{"compound": "aluminum phosphide (AlP)", "space_group": "P42/mnm", "method": "PBEsol", "remark": "doubtful", "Grüneisen parameter at room temperature": 0.314}